First-principles data

CaTaN2 [R-3m]; PBEsol; full-QHA α_V/3 at 300 K (PBEsol) 9.1 10⁻⁶/K; degree of compensation of positive thermal expansion by NTE modes at T = 300 K, calculated with PBEsol 0.0 %
Ti3Nb4Mo2Se [Cmcm]; r2SCAN; formation enthalpy -0.30 eV/atom
MnVReO7 [R3]; r2SCAN+U; formation enthalpy -2.05 eV/atom
rutile germanium dioxide; PBE; m_e* 0.20 m_0
Ti3Pd [Pm-3n]; r2SCAN; density 6.43 g cm⁻³; decomposition energy ΔE_d (compound minus competing phases) -3 meV/atom; cohesive energy per atom 4.88 eV/atom; total DOS at the Fermi energy 0.86 per eV per atom
Ac2TiGe2O9 [I222]; r2SCAN; max. thickness-shear k² 7.7 %; maximum effective transverse piezoelectric coefficient e31,f 1.05 C m⁻²; max. harvester FoM e31,f²/ε 6.0 GPa
SrNi2B2C [I4/mmm]; r2SCAN; formation enthalpy -0.27 eV/atom
SiCH2Br2 [Ama2]; a fit to the RPA's screening (on r2SCAN's bands); screening wave vector 1.22 Å⁻¹
Al2VSbO8 [P3m1], 1/1 superlattice; MS2; hole effective mass (harmonic mean over directions) 1.984 m_0
zirconium vanadate [R-3m]; HSE06; calculated smallest direct band-gap energy E_g,dir 4.03 eV; density 2.59 g cm⁻³; vs measured: ZrV2O7 (Pa-3): optical gap 2.05 eV (ceramic, 298 K, UV-vis absorption); ZrV2O7 (cubic, Pa-3): density 3.0223 g/cm³ (ceramic, 300 K, XRD Rietveld refinement)
Zr7N8 [Fm-3m]; r2SCAN+rVV10; formation enthalpy -1.94 eV/atom
TiMoS4 [Pm], sheet, 2 layers; PBE+D3(BJ); WF 6.16 eV
ZrIrSn [P-62c]; r2SCAN; density 11.59 g cm⁻³; cohesive energy per atom 6.19 eV/atom; total DOS at the Fermi energy 0.423 per eV per atom
Ca2NiCd [Cmcm]; r2SCAN (remark: the magnetic order is undecided); largest local moment 0.26 μB; J_s 0.00 T; abs((N_↑ − N_↓)/(N_↑ + N_↓)) at E_F 0.0 %; energy of the lowest non-ferromagnetic order relative to the ferromagnetic state -1 meV per magnetic atom
Hf2TaC2N [P3m1]; PET-OMAD-S (machine-learned potential); second-order elastic constant C44 196.2 GPa; ν_VRH 0.237; isotropic aggregate V_P 5.908 km/s; polycrystalline transverse sound velocity 3.467 km/s; θ_D from elastic constants 506.4 K
ScVPt6 [Fm-3m]; r2SCAN, from the optical spectrum; intraband plasma energy ħω_p 4.29 eV